formula	space group	functional	result
BaNi2Ga	R-3m	DFT (r2SCAN)	product of resistivity and electron mean free path along the least favourable axis 58.0 ×10⁻¹⁶ Ω m²
ordered ZnIn0.5Ga4.5	I41/amd, tetragonal	DFT (r2SCAN)	product of resistivity and electron mean free path along the least favourable axis 14.5 ×10⁻¹⁶ Ω m²
NbPt5	Cmmm	DFT (r2SCAN)	product of resistivity and electron mean free path along the least favourable axis 15.2 ×10⁻¹⁶ Ω m²
Sn2Au3Ag4	C2/m, monoclinic	DFT (r2SCAN)	product of resistivity and electron mean free path along the least favourable axis 14.5 ×10⁻¹⁶ Ω m²
ZnPd2Mg6	P-3m1, trigonal	DFT (r2SCAN)	product of resistivity and electron mean free path along the least favourable axis 17.4 ×10⁻¹⁶ Ω m²
Al2ZnY	Cmcm, orthorhombic	DFT (r2SCAN)	product of resistivity and electron mean free path along the least favourable axis 36.9 ×10⁻¹⁶ Ω m²
In2CuHf6	P-62m, hexagonal	DFT (r2SCAN)	product of resistivity and electron mean free path along the least favourable axis 59.5 ×10⁻¹⁶ Ω m²
CoMg2Sc6	Amm2, orthorhombic	DFT (r2SCAN)	product of resistivity and electron mean free path along the least favourable axis 47.4 ×10⁻¹⁶ Ω m²; charge-current spin polarization Pj 20 %
Pd9HfMg2	P4/mmm, tetragonal	DFT (r2SCAN)	product of resistivity and electron mean free path along the least favourable axis 14.0 ×10⁻¹⁶ Ω m²
UB2	P6/mmm	DFT (r2SCAN)	product of resistivity and electron mean free path along the least favourable axis 10.1 ×10⁻¹⁶ Ω m²; charge-current spin polarization Pj -27 %
IrRh2Co2Ca2B4	Fmmm, orthorhombic	DFT (r2SCAN)	product of resistivity and electron mean free path along the least favourable axis 20.5 ×10⁻¹⁶ Ω m²
Ga2IrNi3	P2/m, monoclinic	DFT (r2SCAN)	product of resistivity and electron mean free path along the least favourable axis 13.9 ×10⁻¹⁶ Ω m²; charge-current spin polarization Pj 6 %
Ba2IrPt3Ge4	P-4m2	DFT (r2SCAN)	product of resistivity and electron mean free path along the least favourable axis 102 ×10⁻¹⁶ Ω m²
SnCu2Zr2SiAs2	P-4m2, tetragonal	DFT (r2SCAN)	product of resistivity and electron mean free path along the least favourable axis 74.8 ×10⁻¹⁶ Ω m²
Sc2RuGa	P4/mmm	DFT (r2SCAN)	product of resistivity and electron mean free path along the least favourable axis 17.6 ×10⁻¹⁶ Ω m²
Pt2BiTe3	P-3m1, trigonal	r2SCAN+rVV10	product of resistivity and electron mean free path along the least favourable axis 25.3 ×10⁻¹⁶ Ω m²
Al2Au3Mg	P4/mmm, tetragonal	DFT (r2SCAN)	product of resistivity and electron mean free path along the least favourable axis 11.2 ×10⁻¹⁶ Ω m²
SnGa2Pd2Sc	P-3m1, trigonal	DFT (r2SCAN)	product of resistivity and electron mean free path along the least favourable axis 13.5 ×10⁻¹⁶ Ω m²
VRh2Ir8	C2/m	DFT (r2SCAN)	product of resistivity and electron mean free path along the least favourable axis 8.38 ×10⁻¹⁶ Ω m²
MoRh4	I4/m	DFT (r2SCAN)	product of resistivity and electron mean free path along the least favourable axis 7.26 ×10⁻¹⁶ Ω m²
Fe4YB4	P42/n, tetragonal	DFT (r2SCAN)	product of resistivity and electron mean free path along the least favourable axis 49.7 ×10⁻¹⁶ Ω m²
InAu4Hf	C2/m, monoclinic	DFT (r2SCAN)	product of resistivity and electron mean free path along the least favourable axis 44.7 ×10⁻¹⁶ Ω m²
GaSc2C MAX phase	-	DFT (r2SCAN)	product of resistivity and electron mean free path along the least favourable axis 181 ×10⁻¹⁶ Ω m²
LaPt4Al	Cmmm	DFT (r2SCAN)	product of resistivity and electron mean free path along the least favourable axis 20.7 ×10⁻¹⁶ Ω m²